Simulation summary

the study of a defect in DD-RSH-CAM (on r2SCAN's structures) gives an interstitial H atom in hexagonal lithium peroxide in No. 194 an EC − ED (DD-RSH-CAM) of 5.50 eV, an EA − E_VBM of the defect (DD-RSH-CAM) of 3.17 eV and a DD-RSH-CAM depth of the defect's deepest level from the nearer band edge of 3.17 eV.